Computed values

Crystal	Symmetry	Case	Method	d ln ρ$_e$-ph/dT at T = 300 K (r2SCAN, SOC-corrected where applicable) [% per K]
Ta$_3$Te$_2$	No. 139	-	Ziman's formula (on r²SCAN's electron-phonon coupling, with PBEsol's spin-orbit correction)	0.349
Y$_2$BiTe$_2$	No. 129	spin-orbit: if heavy	Ziman's formula (on r²SCAN's electron-phonon coupling, with PBEsol's spin-orbit correction)	0.344
Ir (iridium)	-	-	Ziman's formula (on r²SCAN's electron-phonon coupling, with PBEsol's spin-orbit correction)	0.361